Y₈SiSe₃S₄ (space group #166), substitutional Cl impurity at the Se site (Cl(Se)), 1 in 6 | PBEsol | substitution energy 0.81 eV
La2Pt4PdGa3 (space group C222), Sn substituting for Ga (8-fold site), 1 in 9 | HSE06 (remark: doubtful: it includes the strain energy of another functional's geometry) | substitution energy -0.10 eV
rhombohedral B₁₃C₂, substitutional Br impurity at the B site (Br(B)) (next to 2 C), 1 in 26 | PBEsol | substitution energy 4.84 eV
stannite-type CZTSe, substitutional C impurity at the Se site (C(Se)), 1 in 16 | MACE-MPA-0+D3(BJ) (machine-learned potential) | substitution energy 3.38 eV
MgAl2O4 (space group Cmcm), H substituting for O (next to 4 Al), 1 in 40 | SevenNet-0 (machine-learned potential) | substitution energy 5.62 eV
Sc4PdNi3 (space group R-3m), Ag substituting for Pd, 1 in 4 | r²SCAN | substitution energy 1.44 eV
Sc₄NS (space group #12), substitutional Br impurity at the S site (Br(S)), 1 in 6 | PBEsol | substitution energy 2.34 eV
cinnabar (HgS) (space group P3221), Nb substituting for Hg, 1 in 12 | HSE06 (remark: doubtful: it includes the strain energy of another functional's geometry) | substitution energy 0.91 eV
TaRhNiZn (space group #119), substitutional W impurity at the Ta site (W(Ta)), 1 in 8 | HSE06 | substitution energy 1.86 eV
fergusonite LuNbO4 (space group C2/c), Mn substituting for Nb, 1 in 4 | PBEsol (remark: doubtful: two programs disagree under PBEsol) | substitution energy 5.10 eV
ZrSnPtS₆ (space group #156), substitutional In impurity at the Zr site (In(Zr)), 1 in 4 | MACE-MPA-0 (machine-learned potential) (remark: doubtful: it includes the strain energy of another functional's geometry) | substitution energy 4.54 eV
Be2Zn5S4Se3 (space group R3m), Sb substituting for Se (site 1 of 3), 1 in 9 | PET-OMat-S (machine-learned potential) | substitution energy 2.78 eV
ScIn₄GaN₆ (space group #143), substitutional Al impurity at the In site (Al(In)) (site 1 of 2), 1 in 12 | HSE06 (remark: doubtful: it includes the strain energy of another functional's geometry) | substitution energy -2.97 eV
VW2GeSi5 (space group I4mm), Mo substituting for V, 1 in 4 | r2SCAN+SOC (remark: doubtful: it includes the strain energy of another functional's geometry) | substitution energy -0.07 eV
CaZrSi₂O₇ (space group #5), substitutional Ge impurity at the Si site (Ge(Si)), 1 in 6 | PET-OMat-S (machine-learned potential) | substitution energy 3.48 eV
3R-copper(I) aluminate, substitutional As impurity at the O site (As(O)), 1 in 14 | SevenNet-0 (machine-learned potential) | substitution energy 6.74 eV
Zn₂TiO₄ (zinc orthotitanate) (space group #95), substitutional Co impurity at the Zn site (Co(Zn)) (6-fold site), 1 in 8 | PBEsol | substitution energy 1.61 eV
Ta2Nb2RuCo7 (space group C2/m), Au substituting for Co (site 3 of 4), 1 in 21 | r²SCAN | substitution energy 0.79 eV
BaScAs (space group P4/nmm), Sb substituting for As, 1 in 8 | TM | substitution energy 0.56 eV
Gd₃InO₆ (space group #36), substitutional Hg impurity at the In site (Hg(In)), 1 in 4 | BEEF-vdW (remark: doubtful: it includes the strain energy of another functional's geometry) | substitution energy 4.08 eV
Li₃CuCl₄ (space group #160), substitutional Te impurity at the Cl site (Te(Cl)) (site 4 of 4), 1 in 16 | r2SCAN+rVV10 | substitution energy 3.56 eV
SrCa₃Hf₄O₁₂ (space group #6), substitutional Sb impurity at the Ca site (Sb(Ca)) (site 2 of 3), 1 in 6 | r²SCAN | substitution energy 6.60 eV
WAl₅ (space group #182), substitutional Y impurity at the W site (Y(W)), 1 in 8 | optB88-vdW (remark: doubtful: it includes the strain energy of another functional's geometry) | substitution energy 1.03 eV
PdPt2NiGe2 (space group P3m1), Cu substituting for Pt (next to 4 Ge, 3 Pd and 3 Pt), 1 in 12 | MACE-MPA-0 (machine-learned potential) | substitution energy 0.89 eV
InAl₃PAs₃ (space group #25), substitutional Zn impurity at the In site (Zn(In)), 1 in 4 | MACE-MPA-0 (machine-learned potential) | substitution energy 0.10 eV
chalcopyrite zinc tin nitride, substitutional P impurity at the N site (P(N)), 1 in 16 | SevenNet-l3i5 (machine-learned potential) | substitution energy 0.80 eV
Pt₃CuAl₈ (space group #12), substitutional Au impurity at the Pt site (Au(Pt)) (site 2 of 2), 1 in 9 | PBEsol (remark: doubtful) | substitution energy 1.19 eV
WV₂IrO₈ (space group #44), substitutional Sc impurity at the vanadium site (Sc(V)) (site 2 of 2), 1 in 6 | r²SCAN | substitution energy -2.36 eV
TiNbMo (space group #156), substitutional Ta impurity at the Mo site (Ta(Mo)), 1 in 9 | r2SCAN+rVV10 | substitution energy 0.29 eV
B1 tantalum monocarbide, substitutional S impurity at the C site (S(C)), 1 in 27 | PET-MAD-S 1.6 (machine-learned potential) | substitution energy 0.82 eV
Ba₂RuIrGa₆ (space group #225), substitutional Sn impurity at the Ga site (Sn(Ga)), 1 in 24 | SevenNet-0 (machine-learned potential) (remark: doubtful: the cells may differ in a second way, such as a distortion that only some of them made, so their differences needn't come from the stated change) | substitution energy -2.29 eV
Mg₂Sc₃MnS₈ (space group #166), substitutional Bi impurity at the Mg site (Bi(Mg)), 1 in 4 | r²SCAN | substitution energy 2.82 eV